When CaLaZn2 (Fm-3m) is calculated with r²SCAN, the volume is 25 Å³/atom.

When CsCaAuHg3 (P3m1) is calculated with PBEsol, the volume is 30 Å³/atom.